Calculated properties

Compound, Symmetry, Method, Result
SnSiO4, P2/c, PET-OMAD-S (machine-learned potential), unit cell volume 116.3 Å³; number of formula units Z 2
Ca2Mg4Te5S, "C2/m, no. 12", GAM, unit cell volume (24 atoms) 677.9 Å³
Fe2CoNi, "Cmmm, no. 65", PBEsol, unit cell volume (8 atoms) 86.50 Å³
MgMn2WO6, "P2_1/c, no. 14", r2SCAN+U, unit cell volume (Z = 2) 214.4 Å³